r2SCAN+rVV10 predicts that Ta₂AlC(0001) on an In₄Sn₃O₁₂(001) substrate (remark: this method failed a lab check: work of separation) has a work of separation of 3.71 J/m².